Q: What does r²SCAN give for Ti5Mo3 [Pmm2]?
A: The elastic tensor component C11 is 254 GPa, the elastic tensor component C12 is 99.1 GPa, the elastic tensor component C13 is 112 GPa, the elastic tensor component C22 is 255 GPa, the elastic tensor component C23 is 108 GPa and the elastic tensor component C33 is 207 GPa.

Task: estimate the r²SCAN result for KMgP3O9 [P-6c2].
Answer: elastic tensor component C11 121 GPa, elastic tensor component C12 30.0 GPa, elastic tensor component C13 38.4 GPa, elastic tensor component C33 117 GPa and elastic tensor component C44 34.9 GPa